First-principles data

We ran r²SCAN+U on K2FeNp3O12 [P-1] and found that its energy above hull is 83 meV/atom and its density is 5.45 g/cm³.

When NaLa4AuO8 [Cmmm] is calculated with r2SCAN, the energy above hull is 0.0 meV/atom, the cohesive energy is 6.01 eV/atom, the density is 7.08 g/cm³ and the formation energy with spin-orbit coupling is -2.948 eV/atom.

When OsBrCl6 [C2/c] is calculated with r²SCAN+rVV10, the energy above hull is 39 meV/atom, the cohesive energy is 2.74 eV/atom, the density is 3.56 g/cm³ and the formation energy with spin-orbit coupling is -0.503 eV/atom.

When FrBS2 [R-3c] is calculated with r²SCAN+rVV10, the energy above hull is 0.0 meV/atom, the density is 3.97 g/cm³ and the formation energy with spin-orbit coupling is -0.999 eV/atom.

We ran r²SCAN+U on K2InPuBr6 [No. 14] and found that its energy above hull is 32 meV/atom and its density is 4.11 g/cm³.

When Ba2OTe [No. 63] is calculated with r²SCAN+rVV10, the energy above hull is 92 meV/atom, the cohesive energy is 4.88 eV/atom, the density is 5.24 g/cm³ and the formation energy with spin-orbit coupling is -2.425 eV/atom.

When Co2V2O7 [C2/m] is calculated with r²SCAN+U, the energy above hull is 31 meV/atom and the density is 4.17 g/cm³.

We ran r2SCAN on K2OsO4 [No. 12] and found that its energy above hull is 64 meV/atom, its cohesive energy is 4.54 eV/atom, its density is 4.35 g/cm³ and its formation energy with spin-orbit coupling is -1.511 eV/atom.

We ran r²SCAN+rVV10 on Tl3Ac2NpS6 [No. 12] and found that its energy above hull is 47 meV/atom, its cohesive energy is 4.81 eV/atom, its density is 7.00 g/cm³ and its formation energy with spin-orbit coupling is -1.582 eV/atom.

When SnP2O7 [Pa-3] is calculated with r2SCAN, the energy above hull is 49 meV/atom, the cohesive energy is 5.18 eV/atom, the density is 3.43 g/cm³ and the formation energy with spin-orbit coupling is -2.186 eV/atom.

We ran r2SCAN on Tl2USi4O12 [No. 15] and found that its energy above hull is 0.0 meV/atom, its cohesive energy is 6.04 eV/atom, its density is 5.19 g/cm³ and its formation energy with spin-orbit coupling is -2.745 eV/atom.

We ran r2SCAN on ZnBeSe2 [No. 115] and found that its energy above hull is 27 meV/atom, its cohesive energy is 3.45 eV/atom and its density is 4.85 g/cm³.

We ran r²SCAN+rVV10 on Mg3SnBr8 [No. 166] and found that its energy above hull is 41 meV/atom, its cohesive energy is 3.18 eV/atom, its density is 4.01 g/cm³ and its formation energy with spin-orbit coupling is -1.443 eV/atom.

When filled skutterudite UFe4P12 is calculated with r2SCAN, the energy above hull is 0.0 meV/atom, the cohesive energy is 4.36 eV/atom, the density is 5.95 g/cm³ and the formation energy with spin-orbit coupling is -0.544 eV/atom.

We ran r²SCAN+U on Li6VCl8 Suzuki phase and found that its energy above hull is 0.0 meV/atom and its density is 2.31 g/cm³. In the lab, it shows a density of 2.28 g/cm³ (powder).

We ran r²SCAN+U on Li6CoF8 [No. 225] and found that its energy above hull is 49 meV/atom and its density is 3.08 g/cm³.

When C8H16CuF6N4O4V [P2/c] is calculated with r²SCAN+rVV10, the energy above hull is 207 meV/atom, the cohesive energy is 4.45 eV/atom and the density is 1.97 g/cm³.

When Ca2CeThN4 [No. 10] is calculated with r2SCAN, the energy above hull is 12 meV/atom, the cohesive energy is 5.72 eV/atom, the density is 6.48 g/cm³ and the formation energy with spin-orbit coupling is -1.574 eV/atom.

When BaPtTeO6 [P312] is calculated with r2SCAN, the energy above hull is 0.0 meV/atom, the cohesive energy is 4.56 eV/atom, the density is 6.62 g/cm³ and the formation energy with spin-orbit coupling is -1.564 eV/atom.

We ran r2SCAN on wurtz-stannite Cu2FeSiS4 and found that its energy above hull is 0.0 meV/atom, its cohesive energy is 4.19 eV/atom and its density is 3.94 g/cm³. Experiment gives it a density of 3.85 g/cm³ (orthorhombic, calculated from X-ray cell).

We ran r²SCAN+rVV10 on K3PaPu3Se8 [No. 166] and found that its energy above hull is 11 meV/atom, its cohesive energy is 4.62 eV/atom, its density is 5.95 g/cm³ and its formation energy with spin-orbit coupling is -1.775 eV/atom.

When RbNa2HgF8 [P-1] is calculated with r2SCAN, the energy above hull is 35 meV/atom, the cohesive energy is 2.81 eV/atom, the density is 4.06 g/cm³ and the formation energy with spin-orbit coupling is -1.949 eV/atom.

We ran r²SCAN+rVV10 on C19H14F3N3 [No. 2] and found that its energy above hull is 262 meV/atom, its cohesive energy is 5.23 eV/atom and its density is 1.56 g/cm³.

We ran r²SCAN+rVV10 on Gd2MgSe4 [No. 227] and found that its energy above hull is 41 meV/atom, its cohesive energy is 4.96 eV/atom and its density is 5.47 g/cm³.